Formula  Symmetry  Method  Remark  Result
CNb$_3$  Immm  r2SCAN+rVV10  -  unit cell volume (Z = 2) 123.1 Å³; volume per atom 15.38 Å³
AlRhV2O8  Cm  r2SCAN  -  unit cell volume 269.5 Å³; number of formula units Z 2
Co$_2$NiTa  I-4m2  HISS  doubtful  unit cell volume 101.9 Å³; number of atoms in the cell 8
Hf$_3$Se$_8$Zr  Pmm2  PBEsol  -  unit cell volume 275.9 Å³; number of formula units Z 1
Cd$_2$P$_2$Ra  P-3m1  r2SCAN  -  unit cell volume (Z = 1) 134.1 Å³
PtV$_5$  Cmmm  MACE-MPA-0 (machine-learned potential)  -  unit cell volume 164.0 Å³; number of formula units Z 2
alpha-anhydrous borax  -  BLYP  -  unit cell volume 634.4 Å³; number of formula units Z 4
Al3In2GaP3As3  Cm  PBEsol  -  unit cell volume 555.4 Å³; number of formula units Z 2
Cr$_5$MgSe$_2$Te$_6$  R3m  r2SCAN  -  unit cell volume (hexagonal axes, Z = 3) 1083 Å³
CuGaCl4  P2/m  PBE+D3(BJ)  -  unit cell volume 126.2 Å³; number of formula units Z 1
ordered SrZn$_2$In$_{0.5}$Ga$_{0.5}$Ge  Amm2  PBEsol  -  unit cell volume (20 atoms) 409.4 Å³; volume per atom 20.47 Å³
AmSb (americium antimonide)  R-3m  LDA  -  unit cell volume (hexagonal axes) 173.6 Å³; number of atoms in the cell 6
ordered MoAs$_{0.5}$P$_{0.5}$  Imm2  SevenNet-0 (machine-learned potential)  -  unit cell volume (8 atoms) 127.3 Å³; volume per atom 15.91 Å³
RuSiW  P-62m  PBE  -  unit cell volume 127.7 Å³; number of atoms in the cell 9; volume per atom 14.19 Å³
GeSc$_2$Se$_2$Te$_2$  I-4m2  PBEsol  -  unit cell volume (Z = 2) 356.4 Å³
CrNaO$_4$Rb  Cmcm  r2SCAN+rVV10  -  unit cell volume (Z = 4) 448.8 Å³; volume per atom 16.03 Å³
Co$_3$GeMn$_2$  Cmmm  r2SCAN  -  unit cell volume (Z = 4) 279.1 Å³; volume per atom 11.63 Å³
HfWCu4  F-43m  PBEsol  -  unit cell volume (24 atoms) 320.9 Å³
Ba$_2$N$_3$Nb  C2/c  r2SCAN+rVV10  -  unit cell volume (48 atoms) 953.3 Å³; volume per atom 19.86 Å³
Sn2S3Se  C2/m  PBE+D3(BJ)  -  unit cell volume 556.7 Å³; number of atoms in the cell 24
Remeika phase Nd$_3$Rh$_4$Sn$_{13}$  -  r2SCAN  -  unit cell volume 926.8 Å³; number of formula units Z 2
BiK$_2$LaTe$_4$  P2/m  r2SCAN  -  unit cell volume 306.8 Å³; number of atoms in the cell 8
Al$_3$NRh  Pm-3m  PBEsol  -  unit cell volume (5 atoms) 60.84 Å³
YNbN2  R-3m  PET-OMAD-S (machine-learned potential)  -  unit cell volume (hexagonal axes) 143.8 Å³; number of formula units Z 3; volume per atom 11.98 Å³
CoMoSi  F-43m  LDA  doubtful  unit cell volume (12 atoms) 162.1 Å³
Ga$_6$S$_2$Se$_3$Te  Cm  PBE+D3(BJ)  -  unit cell volume 586.3 Å³; number of formula units Z 2
AsB$_2$P  R3m  r2SCAN  -  unit cell volume (hexagonal axes) 151.9 Å³; number of formula units Z 3
As$_2$KPZn$_4$  R-3m  r2SCAN+rVV10  -  unit cell volume (hexagonal axes, 24 atoms) 497.8 Å³
Cl$_5$CsTl$_4$  Immm  r2SCAN+rVV10  -  unit cell volume 677.4 Å³; number of atoms in the cell 20
CuAu-ordered copper indium sulfide  -  PBEsol+D3(BJ)  -  unit cell volume 80.71 Å³; number of atoms in the cell 4
ordered Si$_{0.5}$Ge$_{0.5}$  Amm2  MACE-MPA-0 (machine-learned potential)  -  unit cell volume 347.3 Å³; number of atoms in the cell 16; volume per atom 21.70 Å³
MgAl2Se4  I-4  r2SCAN+rVV10  -  unit cell volume (Z = 2) 351.5 Å³